Simulation summary

r2SCAN + spin-orbit coupling predicts that valence-band holes in SrCuSF (P4/nmm, no. 129) has a thermopower S with 1e+18 carriers/cm³ at 300 K of 656 μV/K, a thermopower S with 1e+19 carriers/cm³ at 300 K of 458 μV/K, a thermopower S with 1e+20 carriers/cm³ at 300 K of 263 μV/K and a thermopower S with 1e+21 carriers/cm³ at 300 K of 80 μV/K.

r2SCAN gives Sc3CoIr2Sn3 (P-62m) a Sc-3d N(EF) per eV per Sc atom of 0.39, a Co-3d N(EF) per eV per Co atom of 0.39, an Ir-5d N(EF) per eV per Ir atom of 0.21, a Sn-5s N(EF) per eV per Sn atom of 0.009 and a Sn-5p N(EF) per eV per Sn atom of 0.21.

HSE06 gives BaYb2CuO5 (Pnma) a calculated Eg^dir of 3.62 eV.

PBEsol gives Nb₄AsP₃ (Pmm2, no. 25) (-3% biaxial strain in the (001) plane) a frequency of the lowest Γ-point optical mode (negative values denote imaginary frequencies) of 79.98 cm-1.

r2SCAN predicts that Ca₃MgPd₃ (Cmcm, no. 63) (remark: metallic, and in good metals electrons carry most of the heat) has a K/G of 2.33, a longitudinal sound velocity vL of 4.30 km/s, a transverse wave speed cT of 2.25 km/s, an average elastic wave velocity vm of 2.51 km/s, a TD of 263 K and a lower limit of lattice thermal conductivity of 0.61 W m⁻¹ K⁻¹.

r2SCAN gives Zr₆PTe₂ (P6̄2m, no. 189) a bandwidth of hyperbolic dispersion of 0.00 eV and a mean interband ε″ (800–2500 nm) of 33.

r2SCAN+rVV10 with HSE06 band edges gives the As₂O₅(100) [P2₁2₁2₁]/Si(100) [Fd3̄m] interface a VBO (As₂O₅ relative to Si) of -3.24 eV and a CBO (As₂O₅ relative to Si) of -0.563 eV.

r2SCAN gives Sr2Pt2Zn3 (C2/m) a reflectance at a wavelength of 450 nm of 41 %, a reflectance at a wavelength of 550 nm of 54 %, a reflectance at a wavelength of 633 nm of 59 % and a reflectance at a wavelength of 650 nm of 61 %.

r2SCAN+rVV10 predicts that MgZnSb₄ (F222, no. 22) has a volumetric mass density of 5.53 g cm⁻³, a decomposition energy (negative if stable) of 51 meV per atom and a cohesive energy (E_coh) of 2.56 eV/atom.

r2SCAN+rVV10 predicts that C₁₇H₁₅ClO₅ (P1̄, no. 2) has a calculated Eg^dir of 2.41 eV.

HSE06 predicts that Al₂SnTe (I4̄2d, no. 122) has an E_form of -0.18 eV/atom.

r2SCAN+U+rVV10 gives Tl₃CaMn₂Cl₉ (P3̄m1, no. 164) an E_form of -1.66 eV/atom.

r2SCAN with HSE06 band edges predicts that interstitial Li in LiTbSe2 (R-3m) (in the growth that favours it most) has a formation energy in the +1 charge state with the Fermi level at the valence band maximum of -1.55 eV and a formation energy in the 0 charge state with the Fermi level at the valence band maximum of 0.73 eV.

MACE-MPA-0 (machine-learned potential) predicts that RuCo₂NiPtAl₅ (Amm2, no. 38) has a V/N of 12.8 Å³/atom.

r2SCAN predicts that Sr2Zn3As2O2 (I4/mmm) has a net magnetic moment μ of 0.00 Bohr magnetons per atom.

HSE06 + spin-orbit coupling predicts that holes in Mg3Cu2Zn2P4 (P-3m1) has a largest ratio of power factor to scattering time at 900 K with a thermopower of at least 100 μV/K in magnitude of 22 ×10¹⁰ W/(m K² s).

Meep, on r2SCAN+U with the gap of HSE06 gives Ti2O2Te (P42/nmc) (gap: HSE06, wavelength: 225, period: 100, width: 30, height: 150) a wire-grid PER at 225 nm of 54.9 dB and an optical transmission through the wire-grid polarizer (WGP) at 225 nm of 36 %.

r2SCAN predicts that EuPaO₄ (R3̄m, no. 166) has a net magnetic moment μ of 1.00 Bohr magnetons per atom.

r2SCAN+D4 gives CdAlBiSe (P3m1, no. 156) a V/N of 30.1 Å³/atom.

r2SCAN gives CoNi₆Zn₃ (P2₁/m, no. 11) an E_form of -0.10 eV/atom.

r2SCAN+rVV10 shifted to the HSE06 gap predicts that K₃Pm₃ThSe₈ (R3̄m, no. 166) has a refractive index at 589 nm (E ⊥ c) of 2.53 and a c-axis refractive index at 589 nm of 2.29.

r2SCAN+rVV10 gives C₁₅H₁₄N₂O (P1̄, no. 2) a minimum H–N interatomic distance of 1.01 Å, a minimum C–H interatomic distance of 1.08 Å, a minimum C–O interatomic distance of 1.24 Å and a closest C–C contact distance of 1.39 Å.

r2SCAN + spin-orbit coupling predicts that BaLaAlTe4 (P21/m) has a SOC-induced valence-band spin splitting of 0.00 meV, a valence-band spin-splitting coefficient α of 0.00 eV Å, a conduction-electron spin splitting of 0.00 meV and a linear spin-splitting coefficient of the conduction band of 0.00 eV Å.

perturbation theory (r2SCAN) predicts that ScGe₃Te₆ (P1̄, no. 2) (temperature: 600, bands: hse06, carriers: holes, doping: 19) has an ε∞ (AMSET input) of 11.9.

r2SCAN + spin-orbit coupling gives Ba₂CaP₂ (P2₁/c, no. 14) a Seebeck coefficient S of the undoped material in its most conductive direction at 900 K of -893 μV/K and an intrinsic Seebeck coefficient along the least conductive principal axis at 900 K of -317 μV/K.

r2SCAN + spin-orbit coupling gives K₃Ag(SO₄)₂ (P3̄m1, no. 164) a SOC-induced valence-band spin splitting of 0.00 meV, a valence-band spin-splitting coefficient α of 0.00 eV Å, a conduction-electron spin splitting of 0.00 meV and a linear spin-splitting coefficient of the conduction band of 0.00 eV Å.

HSE06+BSE predicts that double perovskite Sr₂AlNbO₆ (+4.5% uniaxial strain along [111]) has a binding energy of the first direct exciton of 0.699 eV and a BSE refractive index at 589 nm of 2.203.

r2SCAN predicts that Rb₃Li₂HgF₉ (P3̄m1, no. 164) has a CBM effective mass of 4.30 mₑ.

r2SCAN+rVV10 gives ZnIn2SeS3 (P1) an ω_max of 347 cm-1, a highest LO phonon frequency at Γ of 347 cm-1, a ⟨ωph⟩ of 186 cm-1, a Debye temperature θD from the average phonon frequency of 358 K, a maximum phonon gap width Δω_max of 38 cm-1 and an energy of zero-point lattice vibrations of 34.7 meV per atom.

evGW@r2SCAN predicts that Mg₂SnGeO₆ (R3, no. 146) has a calculated direct band gap of 6.537 eV.

r2SCAN gives Sc3RuPt2Ge3 (Amm2) a CIELAB lightness of 73, a CIELAB a* of 2, a b* of -1 and a C*ab of 2.

r2SCAN predicts that Sr₂Pd₆GaP (R3̄m, no. 166) has a C11 of 141 GPa, a C12 of 69.5 GPa, a C13 of 82.5 GPa, a C33 of 112 GPa, a C44 of 24.9 GPa and a C14 of -13.4 GPa.